{"compound": "PdSb2O6", "space_group": "P-31m, #162", "method": "r²SCAN", "bulk modulus K [GPa]": 140}
{"compound": "K3B6O10Cl", "space_group": "R3m", "method": "r2SCANh", "calculated bandgap [eV]": 6.89}